| Formula | Space group | Theory | Remark | Result |
|---|---|---|---|---|
| hexagonal K4Na2PAs | P-6m2 | DFT (r2SCAN) | - | conventional cell volume (8 atoms) 250.2 Å³; volume per atom 31.27 Å³ |
| BaSiBi2 | P21 | DFT (r2SCAN) | - | conventional cell volume 2754 Å³; number of formula units Z 20 |
| Ba3Sr5Cu5Co3O24 | P1 | r2SCAN+U | - | volume of the unit cell (40 atoms) 466.4 Å³; volume per atom 11.66 Å³ |
| tetragonal LaAgNb2O7 | P4/mmm | DFT (r2SCAN) | - | volume of the conventional unit cell 183.3 Å³; number of formula units Z 1; volume per atom 16.66 Å³ |
| monoclinic Y6P2Se3S | C2/m | DFT (r2SCAN) | - | unit cell volume (24 atoms) 555.8 Å³ |
| monoclinic NaLa2CoO6 | P21/c | DFT-PBE | - | cell volume (20 atoms) 255.6 Å³ |
| Y2O3 | P42/mcm | DFT (r2SCAN) | - | volume of the conventional unit cell (Z = 2) 159.5 Å³; volume per atom 15.95 Å³ |
| monoclinic In3PAsSb | Cm | DFT-PBEsol | - | cell volume V 716.0 Å³; number of formula units Z 4 |
| monoclinic Na2LaReN4 | C2 | PET-OMat-S (machine-learned potential) | - | cell volume 286.7 Å³; number of formula units Z 2 |
| orthorhombic InS | Pnnm | r2SCAN+rVV10 | - | cell volume V (Z = 4) 189.4 Å³; volume per atom 23.68 Å³ |
| hexagonal La2O2S | - | SevenNet-l3i5+D3(BJ) (machine-learned potential) | - | cell volume V (5 atoms) 97.34 Å³ |
| cubic Ti3Se | Pm-3n | DFT-PBEsol | - | unit-cell volume 121.8 Å³; number of atoms in the cell 8; volume per atom 15.22 Å³ |
| AlI3 | P21/c | revPBE | it relaxed far from the starting structure | unit cell volume (16 atoms) 1399 Å³ |
| tetragonal HfRh5In4 | P4/mmm | DFT (r2SCAN) | - | conventional cell volume 166.3 Å³; number of formula units Z 1; volume per atom 16.63 Å³ |
| hexagonal CdZn2S3 | P63mc | revPBE | - | unit-cell volume 271.1 Å³; number of formula units Z 2 |
| GeSiO4 | P21 | DFT (r2SCAN) | - | conventional cell volume 184.7 Å³; number of atoms in the cell 12 |
| hexagonal NbAu2 | P6/mmm | r2SCAN+SOC | - | cell volume (Z = 1) 51.30 Å³; volume per atom 17.10 Å³ |
| rhombohedral Ac2ZnZrO6 | R-3 | hybrid DFT (HSE06) | - | unit cell volume (hexagonal axes, Z = 3) 414.6 Å³ |
| monoclinic BaCaSn2O6 | Pm | SevenNet-l3i5 (machine-learned potential) | - | unit cell volume 142.3 Å³; number of atoms in the cell 10; volume per atom 14.23 Å³ |
| tetragonal HfCo4Al8 | I4/mmm | SevenNet-0 (machine-learned potential) | - | conventional cell volume (Z = 2) 358.6 Å³ |
| Cd4Be3S6Se | R3m | DFT-PBEsol | - | cell volume V (hexagonal axes, Z = 3) 856.7 Å³; volume per atom 20.40 Å³ |
| tetragonal LaBeSi | I41md | DFT (r2SCAN) | - | unit cell volume (Z = 4) 244.9 Å³ |
| monoclinic SrY2Se4 | P2/m | HSEsol | - | volume of the unit cell 206.0 Å³; number of formula units Z 1 |
| monoclinic P2S3 | P21/c | PET-OMAD-S+D3(BJ) (machine-learned potential) | doubtful: it relaxed to a cell whose proportions differ from the given one's by over 8% | unit-cell volume 381.7 Å³; number of formula units Z 4 |